{"formula": "TaNb2Ru3Ni3Cu3", "sg": "P-1", "xc": "SevenNet-0 (machine-learned potential)", "remark": "doubtful: it relaxed to a cell whose proportions differ from the given one's by over 8%", "cell volume V [Å³]": 166.1, "number of formula units Z": 1, "volume per atom [Å³]": 13.84}
{"formula": "CaPd5AlGa", "sg": "I4mm, tetragonal", "xc": "PET-OMat-S (machine-learned potential)", "cell volume V (Z = 2) [Å³]": 259.8, "volume per atom [Å³]": 16.24}
{"formula": "LiH3N3C3O3Cl", "sg": "R3m, rhombohedral", "xc": "r²SCAN", "cell volume V (hexagonal axes, 42 atoms) [Å³]": 482.2}
{"formula": "stibiocolumbite (SbNbO4)", "xc": "r²SCAN", "cell volume V (Z = 4) [Å³]": 327.2}
{"formula": "Cs2CuAgH4", "sg": "C2, monoclinic", "xc": "r²SCAN", "cell volume V [Å³]": 337.1, "number of atoms in the cell": 16}
{"formula": "YInP2", "sg": "P3m1, trigonal", "xc": "r2SCAN+rVV10", "cell volume V [Å³]": 98.68, "number of atoms in the cell": 4, "volume per atom [Å³]": 24.67}
{"formula": "HfNi2Si2", "sg": "I4/mmm, tetragonal", "xc": "GGA-PBEsol", "cell volume V [Å³]": 132.4, "number of atoms in the cell": 10}
{"formula": "Sc2ZrTe4", "sg": "C2/m", "xc": "r²SCAN", "cell volume V (Z = 2) [Å³]": 402.1}
{"formula": "Ba8As5Br", "sg": "I-4, tetragonal", "xc": "r2SCAN+rVV10", "cell volume V [Å³]": 983.9, "number of atoms in the cell": 28}
{"formula": "Sr5Ag3", "sg": "I4/mcm, tetragonal", "xc": "r²SCAN", "cell volume V [Å³]": 1148, "number of atoms in the cell": 32, "volume per atom [Å³]": 35.87}
{"formula": "Sr2CN2Cl2", "sg": "P-3m1, trigonal", "xc": "rSCAN", "cell volume V (7 atoms) [Å³]": 165.1}
{"formula": "KH", "sg": "Fm-3m, cubic", "xc": "PBEsol+D3(BJ)", "cell volume V [Å³]": 163.1, "number of formula units Z": 4, "volume per atom [Å³]": 20.39}